Computed values

crystal	space group	functional	result
strontium palladium bromide (SrPdBr4)	I-4m2	r²SCAN+rVV10	average Bader volume per Sr atom 19.4 Å^3; average Bader volume per Pd atom 23.9 Å^3; average Bader volume per Br atom 36.4 Å^3
Y3HgCd3Ga2	P-62m	r2SCAN meta-GGA	average Bader volume per Y atom 17.4 Å^3; average Bader volume per Hg atom 27.5 Å^3; average Bader volume per Cd atom 23.6 Å^3; average Bader volume per Ga atom 26.9 Å^3
In2CrS4	Imma	r2SCAN meta-GGA	average Bader volume per In atom 17.6 Å^3; average Bader volume per Cr atom 11.2 Å^3; average Bader volume per S atom 26.6 Å^3
magnesium cadmium tin fluoride (MgCdSnF6)	P312	r2SCAN meta-GGA	average Bader volume per Mg atom 4.5 Å^3; average Bader volume per Cd atom 14.7 Å^3; average Bader volume per Sn atom 20.3 Å^3; average Bader volume per F atom 15.6 Å^3
scandium nickel phosphide (ScNi4P3)	P4/mmm	r2SCAN meta-GGA	average Bader volume per Sc atom 10.4 Å^3; average Bader volume per Ni atom 11.0 Å^3; average Bader volume per P atom 15.0 Å^3
Fe-Ni-Pt compound Fe4NiPt5	P4/mmm	r2SCAN meta-GGA	average Bader volume per Fe atom 10.0 Å^3; average Bader volume per Ni atom 10.2 Å^3; average Bader volume per Pt atom 17.4 Å^3
Sc-Ag-Al compound Sc2AgAl	P4/mmm	r2SCAN meta-GGA	average Bader volume per Sc atom 12.4 Å^3; average Bader volume per Ag atom 26.6 Å^3; average Bader volume per Al atom 27.4 Å^3
cerium magnesium aluminum sulfide (Ce3MgAlS7)	P63	r2SCAN meta-GGA	average Bader volume per Ce atom 20.2 Å^3; average Bader volume per Mg atom 5.4 Å^3; average Bader volume per Al atom 5.0 Å^3; average Bader volume per S atom 28.7 Å^3